Computed values

[RPBE] CrC6O6 [#62] (remark: it relaxed far from the starting structure): unit cell volume = 1151 Å³, number of atoms in the cell = 52, volume per atom = 22.13 Å³